Calculated properties

Task: estimate the r2SCAN+U+rVV10 result for Co1 Mo1 O6 Te1 (P2$_1$2$_1$2, no. 18).
Answer: bulk modulus B 71 GPa

Task: estimate the DFT (r2SCAN) result for ScAu4Si2 (Cmmm).
Answer: bulk modulus B 127 GPa

Q: What does DFT (r2SCAN) give for Ge1 Pd3 Sr4 (Pmm2, no. 25)?
A: The bulk modulus B is 38 GPa.

Task: estimate the HSEsol, Reuss's bound, as under hydrostatic pressure result for hcp cadmium metal.
Answer: bulk modulus B 54 GPa
In the lab, Cd (P63/mmc) shows a bulk modulus of 46.7 GPa (300 K).

Q: What does DFT (PBEsol) give for Cd2 S4 Se1 Zn3 (Imm2, no. 44)?
A: The bulk modulus B is 69 GPa.

Task: estimate the DFT (PBEsol) result for Ag6 Ca1 Si2 (P4/mmm, no. 123).
Answer: bulk modulus B 100 GPa

Task: estimate the DFT (r2SCAN) result for C1 Hf1 Nb1 (Pmn2$_1$, no. 31).
Answer: bulk modulus B 208 GPa

Q: What does PET-OMat-S (machine-learned potential) give for ZnAlSbSe (R3m)?
A: The bulk modulus B is 49 GPa.

Task: estimate the DFT (r2SCAN) result for N1 Nb6 Zn6 (Fd$\bar{3}$m, no. 227).
Answer: bulk modulus B 174 GPa

Task: estimate the DFT (PBEsol) result for In1 Sc1 (P4/mmm, no. 123).
Answer: bulk modulus B 74 GPa

Task: estimate the DFT (r2SCAN) result for Ge4 Nb1 Ni2 Zr1 (P4mm, no. 99).
Answer: bulk modulus B 147 GPa

Task: estimate the DFT (r2SCAN) result for Co4 Ge1 Mn4 Si3 (Pm, no. 6).
Answer: bulk modulus B 167 GPa

Task: estimate the r2SCAN+rVV10 result for K3BiP2S8 (P212121).
Answer: bulk modulus B 20 GPa

Q: What does revTPSS give for zincblende mercuric telluride?
A: The bulk modulus B is 38 GPa.
Experimentally, it has a bulk modulus of 43 GPa (zincblende).

Task: estimate the r2SCAN+rVV10 result for CuVP2S6 (P1).
Answer: bulk modulus B 36 GPa

Q: What does DFT (r2SCAN) give for FeTi2O5 (Cmcm)?
A: The bulk modulus B is 189 GPa.

Task: estimate the DFT (r2SCAN) result for Mo3 Sn2 V3 (R32, no. 155).
Answer: bulk modulus B 205 GPa

Q: What does DFT (r2SCAN) give for Mg15Cu (P-6m2)?
A: The bulk modulus B is 42 GPa.

Q: What does r2SCAN+rVV10 give for YScSe2 (R3m)?
A: The bulk modulus B is 87 GPa.

Q: What does DFT (r2SCAN) give for Au2 Ca2 Zn3 (C2/m, no. 12)?
A: The bulk modulus B is 65 GPa.

Task: estimate the DFT (r2SCAN) result for MoMnRh6 (P4/mmm).
Answer: bulk modulus B 255 GPa

Task: estimate the DFT (r2SCAN) result for Li1 Ni1 Sc1 Si1 (F$\bar{4}$3m, no. 216).
Answer: bulk modulus B 118 GPa

Task: estimate the r2SCAN+U result for CrSnVO6 (P42nm).
Answer: bulk modulus B 220 GPa

Q: What does DFT (r2SCAN) give for Ba2 F6 O1 Rh1 (Cc, no. 9)?
A: The bulk modulus B is 66 GPa.